| formula | symmetry | functional | remark | formation energy [eV/atom] | observed |
|---|---|---|---|---|---|
| hexacelsian (barium aluminum silicate) | P-3 | SCAN | doubtful: it includes the strain energy of another functional's geometry | -3.4 | BaAl2Si2O8 (phase not stated): formation enthalpy -4222.1 kJ/mol (298 K) |
| chalcopyrite lithium indium ditelluride | - | r2SCAN+D3 | - | -0.8 | - |
| Ni2O(PO4) | I41/amd | r2SCAN | - | -1.7 | - |
| ScZr4N5 | I4/m | r2SCAN | - | -2.0 | - |
| IrSiSe | P2_1/c | PBEsol | - | -0.6 | - |
| CuSiAsTe | R3m | SevenNet-0 (machine-learned potential) | - | 0.0 | - |
| RbAuO2 | Cmcm | MACE-MPA-0 (machine-learned potential) | - | -0.9 | - |
| Sr2CaRuO6 | I4/m | SevenNet-l3i5 (machine-learned potential) | - | -2.2 | - |
| Ta2NbMoS8 | Pmm2 | LDA | doubtful: it includes the strain energy of another functional's geometry | -1.2 | - |
| TaW3Nb2 | Cmm2 | PBEsol | - | 0.0 | - |
| Sn2Nb2O7 | C2/m | r2SCAN | - | -2.3 | - |
| Zr6AuBi2 | P-62m | vdW-DF-cx | - | -0.4 | - |